silver mercury gallium sulfide (AgHg2GaS4) (space group I-4) (spin polarisation off) was studied in r2SCAN+rVV10, where its density equals 6.29 g/cc and its crystal binding energy relative to isolated atoms equals 2.90 eV per atom.
Within r2SCAN+U, rhodochrosite (manganese carbonate) (space group R-3c) is found to have a density of 3.69 g/cc and an energy above the convex hull of competing phases of -161 meV per atom. In experiments on it, the density is 3.7 g/cm³ (rhodochrosite, at STP).
orthorhombic ferric molybdate was studied in r2SCAN+U+rVV10, where its density equals 3.60 g/cc and its energy above the convex hull of competing phases equals 23 meV per atom.
Within r2SCAN+rVV10, amorphous Hf0.79Ti0.21O2 (remark: a learned potential made the glass) is found to have a density of 8.38 g/cc.
Within r²SCAN, titanium tin carbide (Ti3SnC) (space group Pm-3m) is found to have a density of 6.00 g/cc, an energy above the convex hull of competing phases of 63 meV per atom, a crystal binding energy relative to isolated atoms of 5.63 eV per atom and a density of states at the Fermi energy of 0.73 per eV per atom.
amorphous Zr0.62Ti0.38O2 was studied in r2SCAN+rVV10 (remark: a learned potential made the glass), where its density equals 4.978 g/cc, its elastic modulus equals 138.889 GPa, its ⟨CN_cation⟩ equals 6.310, its bond length averaged over all bonds equals 2.072 Å and its formation energy relative to the pure elements equals -3.526 eV per atom.
zinc diarsenide (ZnAs2) (space group P2_1/c) was studied in r²SCAN, where its density equals 5.12 g/cc, its energy above the convex hull of competing phases equals -91 meV per atom and its crystal binding energy relative to isolated atoms equals 2.63 eV per atom. As measured, it has a density of 4.94 g/cm³ (monoclinic).
Within r²SCAN, the Zr-Ni-Ga compound ZrNiGa (space group P-62m) is found to have a density of 7.82 g/cc, an energy above the convex hull of competing phases of -45 meV per atom, a crystal binding energy relative to isolated atoms of 5.09 eV per atom and a density of states at the Fermi energy of 0.29 per eV per atom.
FeGaGe (space group I4mm) was studied in r²SCAN, where its density equals 8.08 g/cc, its energy above the convex hull of competing phases equals 209 meV per atom, its crystal binding energy relative to isolated atoms equals 3.66 eV per atom and its density of states at the Fermi energy equals 0.21 per eV per atom.
the La-Mg-Cu-Al compound La2MgCu4Al3 (space group P-4m2) was studied in r²SCAN, where its density equals 5.49 g/cc.
Within r2SCAN+rVV10, zinc cobalt sulfide (ZnCoS2) (space group R3m) is found to have a density of 4.20 g/cc, an energy above the convex hull of competing phases of 22 meV per atom and a crystal binding energy relative to isolated atoms of 3.92 eV per atom.
Within r2SCAN+rVV10, ordered ZnSnAs1.5P0.5 (space group C2) is found to have a density of 5.34 g/cc, an energy above the convex hull of competing phases of 2 meV per atom and a crystal binding energy relative to isolated atoms of 3.13 eV per atom.
barium magnesium bismuth fluoride (BaMgBiF) (space group P4/nmm) was studied in r2SCAN+rVV10, where its density equals 6.12 g/cc, its energy above the convex hull of competing phases equals -26 meV per atom and its crystal binding energy relative to isolated atoms equals 3.99 eV per atom.
amorphous Si69Al31 oxynitride with 40% N was studied in r2SCAN+rVV10 (remark: a learned potential made the glass), where its density equals 2.879 g/cc, its elastic modulus equals 158.953 GPa, its ⟨CN_cation⟩ equals 4.107, its bond length averaged over all bonds equals 1.736 Å and its formation energy relative to the pure elements equals -2.191 eV per atom.
the La-Y-Ni-Ga compound LaYNiGa2 (space group Cmcm) was studied in r²SCAN, where its density equals 6.56 g/cc, its crystal binding energy relative to isolated atoms equals 4.18 eV per atom and its density of states at the Fermi energy equals 0.864 per eV per atom.
Within r²SCAN, Al2Si2O7 (space group C2/c) is found to have a density of 3.192 g/cc, an energy above the convex hull of competing phases of 8 meV per atom and a crystal binding energy relative to isolated atoms of 6.44 eV per atom. As measured, Al2Si2O7 (metakaolinite) has a density of 2.6 g/cm³ (298 K).